Calculated properties

| Crystal | Symmetry | System | Method | E_ads of CO (BEEF-vdW) [eV] |
|---|---|---|---|---|
| LaPt5Ge2 | Immm, No. 71 | (110) surface plane | BEEF-vdW, on RPBE's structures | -1.15 |